{"compound": "monoclinic YMg5", "space_group": "No. 11", "method": "r²SCAN", "unit cell volume (Z = 2) [Å³]": 290.3, "volume per atom [Å³]": 24.19}
{"compound": "trigonal WSiC2", "space_group": "No. 156", "method": "LDA", "conventional cell volume (8 atoms) [Å³]": 90.28, "volume per atom [Å³]": 11.29}
{"compound": "rhombohedral Al3InN2P2", "space_group": "No. 160", "method": "LDA", "unit-cell volume (hexagonal axes) [Å³]": 753.2, "number of atoms in the cell": 48}
{"compound": "HfGeN2", "space_group": "P4/mmm", "method": "LDA", "volume of the unit cell (4 atoms) [Å³]": 45.28}
{"compound": "tetragonal ordered Hf0.5Ti1.5Pd", "space_group": "No. 99", "method": "PET-OMat-S (machine-learned potential)", "volume of the conventional unit cell (6 atoms) [Å³]": 102.1}
{"compound": "SrCaPt6O8", "space_group": "Pm-3", "method": "MACE-MPA-0 (machine-learned potential)", "unit-cell volume (16 atoms) [Å³]": 203.2}
{"compound": "tetragonal Pd5Al7", "space_group": "No. 107", "method": "HSE06", "volume of the conventional unit cell (24 atoms) [Å³]": 396.8}
{"compound": "orthorhombic CuPd2F11", "space_group": "No. 72", "method": "r²SCAN+rVV10", "cell volume [Å³]": 836.6, "number of formula units Z": 4}
{"compound": "orthorhombic Au4AgGa", "space_group": "No. 65", "method": "BLYP", "conventional cell volume [Å³]": 226.9, "number of formula units Z": 2}
{"compound": "Ga4Al4NAs7", "space_group": "R3m", "method": "HSE06", "unit-cell volume (hexagonal axes) [Å³]": 1028, "number of atoms in the cell": 48, "volume per atom [Å³]": 21.41}
{"compound": "Zr3C2Si", "space_group": "P63/mmc", "method": "WC", "unit cell volume [Å³]": 178.8, "number of atoms in the cell": 12, "volume per atom [Å³]": 14.90}
{"compound": "tetragonal SrHfO3", "space_group": "No. 140", "method": "PET-OMAD-S (machine-learned potential)", "conventional cell volume [Å³]": 268.6, "number of formula units Z": 4, "volume per atom [Å³]": 13.43}
{"compound": "CdSnTe2", "space_group": "R-3m", "method": "r²SCAN+rVV10", "cell volume V (hexagonal axes, Z = 6) [Å³]": 708.4}
{"compound": "orthorhombic CaCu4P2", "space_group": "No. 65", "method": "r²SCAN", "volume of the unit cell [Å³]": 199.6, "number of atoms in the cell": 14}
{"compound": "monoclinic Ag2In2Te3Se", "space_group": "No. 5", "method": "r²SCANh", "unit cell volume [Å³]": 517.6, "number of formula units Z": 2}
{"compound": "In2AlSb3", "space_group": "Cm", "method": "r²SCAN", "unit cell volume [Å³]": 796.2, "number of atoms in the cell": 24}